First-principles data

At the rigid-ion Morse (force field) level, MgZnSi<sub>2</sub>O<sub>6</sub> (C2/c) shows a unit cell volume of 444.2 Å³, a number of formula units Z of 4 and a volume per atom of 11.11 Å³. According to PET-MAD-S 1.6+D3(BJ) (machine-learned potential), ordered InSe<sub>0.5</sub>S<sub>0.5</sub> (R3m) has a unit cell volume (hexagonal axes) of 664.0 Å³, a number of atoms in the cell of 24 and a volume per atom of 27.67 Å³. At the r²SCAN level, AlHfBO<sub>5</sub> (P2<sub>1</sub>2<sub>1</sub>2<sub>1</sub>) shows a unit cell volume (Z = 4) of 285.1 Å³. At the HSE06 level, ordered In<sub>0.5</sub>Ga<sub>0.5</sub>N (Pna2<sub>1</sub>) shows a unit cell volume (16 atoms) of 212.0 Å³. At the r²SCAN+D3(BJ) level, HfMoS<sub>4</sub> (hafnium molybdenum sulfide) (R3m) shows a unit cell volume (hexagonal axes, 18 atoms) of 355.7 Å³. According to r²SCAN, Sr<sub>2</sub>MgPuO<sub>6</sub> (strontium magnesium plutonium oxide) (P2<sub>1</sub>/c) has a unit cell volume (Z = 2) of 269.4 Å³ and a volume per atom of 13.47 Å³. According to optB88-vdW, ZrTiCl<sub>6</sub> (zirconium titanium chloride) (P-31m) has a unit cell volume of 199.4 Å³ and a number of formula units Z of 1. According to WC, W2TaN3 (P-6m2) has a unit cell volume of 62.10 Å³, a number of atoms in the cell of 6 and a volume per atom of 10.35 Å³. According to r²SCAN, TeSe<sub>2</sub> (P2/c) has a unit cell volume (6 atoms) of 199.2 Å³. At the r²SCAN level, Sr<sub>3</sub>Ga<sub>3</sub>N<sub>5</sub> (strontium gallium nitride) (P-1) shows a unit cell volume (Z = 2) of 337.7 Å³. At the PBEsol level, Sr<sub>3</sub>Zr<sub>3</sub>In<sub>2</sub>N<sub>2</sub> (strontium zirconium indium nitride) (P-4m2) shows a unit cell volume of 218.9 Å³, a number of formula units Z of 1 and a volume per atom of 21.89 Å³. According to rVV10, Ni<sub>3</sub>Nb<sub>2</sub>S<sub>8</sub> (nickel niobium sulfide) (P-3m1) (remark: not the ground state) has a unit cell volume (13 atoms) of 261.3 Å³. At the AM05 level, BAlP<sub>2</sub> (P-4m2) shows a unit cell volume (Z = 2) of 127.1 Å³. At the r²SCAN level, Cs<sub>2</sub>Am<sub>3</sub>O<sub>6</sub> (cesium americium oxide) (C2/m) shows a unit cell volume (22 atoms) of 463.3 Å³. According to r²SCAN+rVV10, C<sub>10</sub>H<sub>8</sub>Cl<sub>2</sub>O<sub>4</sub> (P-1) has a unit cell volume (Z = 2) of 510.7 Å³. At the r²SCAN+U+rVV10 level, NiSb<sub>2</sub>O<sub>4</sub> (P4<sub>2</sub>/mbc) shows a unit cell volume of 415.0 Å³ and a number of atoms in the cell of 28. According to r²SCAN+rVV10, K<sub>3</sub>As<sub>7</sub> (potassium arsenide) (R3m) has a unit cell volume (hexagonal axes, 30 atoms) of 1010 Å³. At the BEEF-vdW level, CaLaYZn (I4/mmm) shows a unit cell volume (16 atoms) of 514.0 Å³ and a volume per atom of 32.13 Å³. At the rev-vdW-DF2 level, BaCuInSn (R3m) shows a unit cell volume (hexagonal axes) of 354.3 Å³ and a number of atoms in the cell of 12. According to PBEsol, Ba<sub>2</sub>ZnAsSb (P2<sub>1</sub>/m) has a unit cell volume of 336.5 Å³ and a number of atoms in the cell of 10. At the r²SCAN+D3(BJ) level, SiTe<sub>2</sub> (Ibam) shows a unit cell volume (Z = 4) of 416.4 Å³ and a volume per atom of 34.70 Å³. According to r²SCAN, AlB2-type TaB<sub>2</sub> has a unit cell volume of 27.42 Å³ and a number of atoms in the cell of 3. At the LDA level, rock-salt SnTe (Fm-3m) shows a unit cell volume of 240.2 Å³ and a number of formula units Z of 4. According to r²SCAN, Au<sub>2</sub>HgGeTe<sub>4</sub> (I-42m) has a unit cell volume (Z = 2) of 506.9 Å³ and a volume per atom of 31.68 Å³.